Calculated properties

AM05 gives Sc4TeSe5 in C2 a unit cell volume (20 atoms) of 495.8 Å³.
r²SCAN predicts that TaMnBe in Amm2 has a unit cell volume (Z = 8) of 305.3 Å³.
GGA-PBEsol predicts that NaLi2AcP2 in P-3m1 has a cell volume V (6 atoms) of 118.5 Å³.
r²SCAN gives InLiO in P4/mmm a unit cell volume (Z = 1) of 39.90 Å³.
MACE-MPA-0 (machine-learned potential) predicts that ScNi6C2Te2 in Pm has a unit cell volume of 160.1 Å³, a number of atoms in the cell of 11 and a volume per atom of 14.56 Å³.
r²SCAN gives Mg2Zn3TeS4 in P1 a unit cell volume of 224.8 Å³ and a number of formula units Z of 1.
GGA-PBEsol predicts that PtAl in P3m1 has a volume of the conventional unit cell (6 atoms) of 90.10 Å³.
r²SCAN+rVV10 predicts that LiSrF3 in Pm-3m has a unit cell volume (5 atoms) of 54.65 Å³.
r²SCAN gives In3Ga3Bi in R-3 a unit cell volume (hexagonal axes) of 1018 Å³ and a number of formula units Z of 6.
r²SCAN predicts that V5W6Mo in Immm has a unit cell volume of 351.4 Å³ and a number of atoms in the cell of 24.
r²SCAN gives InAlO in P21/m a volume of the conventional unit cell (72 atoms) of 1178 Å³ and a volume per atom of 16.36 Å³.
r²SCAN predicts that hcp Re in P63/mmc has a cell volume V of 29.40 Å³, a number of atoms in the cell of 2 and a volume per atom of 14.70 Å³.
MACE-MPA-0 (machine-learned potential) predicts that GaAlPSb in R3m has a unit cell volume (hexagonal axes) of 298.1 Å³, a number of formula units Z of 3 and a volume per atom of 24.84 Å³.
GFN1-xTB (tight binding) predicts that CoNi2Si6 in Cmmm has a cell volume V (36 atoms) of 522.1 Å³.
r²SCAN gives Ti2PtAl in Immm a volume of the conventional unit cell of 125.3 Å³, a number of formula units Z of 2 and a volume per atom of 15.66 Å³.
r²SCAN predicts that LiLaPtSn in F-43m has a unit cell volume (16 atoms) of 334.6 Å³.
r²SCAN predicts that Lu2CuAu in Fm-3m has a cell volume of 327.5 Å³ and a number of formula units Z of 4.
GGA-PBE predicts that rock-salt RbH in Fm-3m has a unit cell volume of 221.5 Å³ and a number of atoms in the cell of 8.
rVV10 gives TiSn2S4Te2 in Cm a unit cell volume (18 atoms) of 475.7 Å³.
r²SCAN+rVV10 predicts that Al2MoSe4 in P1 has a conventional cell volume (42 atoms) of 974.0 Å³.
SCAN gives SrAuGa3 in I4mm a conventional cell volume of 207.6 Å³ and a number of atoms in the cell of 10.
r²SCAN+rVV10 predicts that Nb2Al in I4/mcm has a unit cell volume of 208.8 Å³ and a number of atoms in the cell of 12.
r²SCAN+SOC predicts that Zn3Ag in Cmmm has a unit cell volume (Z = 2) of 118.9 Å³.
r²SCAN predicts that Mg16Cr7SbN24 in Pm has a cell volume V of 575.0 Å³ and a number of formula units Z of 1.
r²SCAN gives BaPtGe3 in I4mm a unit cell volume (10 atoms) of 216.6 Å³.
revTPSS predicts that Fe4Ga3Ge in Im-3m has a conventional cell volume (16 atoms) of 183.8 Å³.
PET-OMat-S (machine-learned potential) gives HfMnRhFe in P-42m a cell volume (16 atoms) of 234.7 Å³.
r²SCAN gives Mg3CuAu2 in Cmmm a unit cell volume (12 atoms) of 201.2 Å³.
PBE+U gives MgNiSiO4 in Pnma a volume of the conventional unit cell of 294.3 Å³ and a number of formula units Z of 4.
r²SCAN+rVV10 predicts that NaSH in P63mc has a volume of the conventional unit cell (6 atoms) of 130.3 Å³.
GGA-PBEsol gives Pt2Mo-type VNi2 in Immm a unit-cell volume of 65.93 Å³, a number of atoms in the cell of 6 and a volume per atom of 10.99 Å³.
HSE predicts that MnAu5 in Cmmm has a unit-cell volume (12 atoms) of 208.7 Å³.